First-principles data

ZnMoO$_4$ (P$\bar{1}$)
functional: PBE0
unit-cell edge length a: 6.981 Å
length of lattice vector b: 8.386 Å
lattice parameter c: 9.779 Å
angle between the b and c axes: 97.21 degrees
interaxial angle β: 106.67 degrees
angle between the a and b axes: 101.93 degrees

Pd$_5$SnSe (P4/mmm)
functional: r2SCAN meta-GGA
unit-cell edge length a: 4.104 Å
lattice parameter c: 6.935 Å